Calculated properties

According to r2SCAN+rVV10, C13H16Br2Zr (P-1) has an E_above_hull of 127 meV atom⁻¹, a cohesive energy per atom of 4.78 eV atom⁻¹ and a ρ of 2.05 g cm⁻³. According to r2SCAN with spin–orbit coupling, CrB-type TaB (remark: The undoped crystal's own electrons and holes change the coefficient by 10 μV/K or more up to 10²¹ per cm³ at 300 K, up to 10²¹ at 600 K and up to 10²¹ at 900 K, and the second set's often at heavier doping and lower temperature too. Those values, of which some even have their sign reversed, hang on the overlap, and on giving electrons and holes the same relaxation time. r2SCAN can close a real gap. HSE06 gives these bands no gap) has a σaa/τ at zero doping and T = 300 K of 320 ×10¹⁸ per Ω m s, a σaa/τ at zero doping and T = 600 K of 320 ×10¹⁸ per Ω m s, a σaa/τ at zero doping and T = 900 K of 310 ×10¹⁸ per Ω m s, an undoped electrical conductivity over relaxation time along the b axis at 300 K of 480 ×10¹⁸ per Ω m s, an undoped electrical conductivity over relaxation time along the b axis at 600 K of 480 ×10¹⁸ per Ω m s and an undoped electrical conductivity over relaxation time along the b axis at 900 K of 480 ×10¹⁸ per Ω m s. According to r2SCAN meta-GGA, Hg1 O1 Tl2 (R3m) has an energy separation between the highest and second-highest valence bands at the VBM k-point of 1.57 eV. At the r2SCAN+rVV10 level, AgInS2 (Pmn21) shows a DOS at the Fermi level of 0.033 per eV per atom. At the r2SCAN+U level, CuNiP2O7 (C2) shows a F_vib(50 K) of 90 meV atom⁻¹, a F_vib(100 K) of 89 meV atom⁻¹, a F_vib(200 K) of 80 meV atom⁻¹, a F_vib(298 K) of 66 meV atom⁻¹ and a F_vib(1000 K) of -162 meV atom⁻¹. According to HSE06 hybrid DFT, the complex formed by a substitutional aluminum impurity at the silicon site and a substitutional phosphorus impurity at the silicon site in sinoite (Si2N2O) (remark: shallow levels aren't counted) has a maximum stable charge of 1 e and a q_min (most negative stable charge) of -2 e. According to DFT-LDA, Co1 Pt1 W1 (Imm2) has a computed band gap of 0.00 eV. According to r2SCAN with spin–orbit coupling, Ag2 Br3 Cs3 I2 (I4/mmm) has a hole-band spin splitting of 0.00 meV, a valence-band spin-splitting coefficient α of 0.00 eV Å, a SOC-induced conduction-band spin splitting of 0.00 meV and a k-linear conduction-band spin-splitting coefficient of 0.00 eV Å.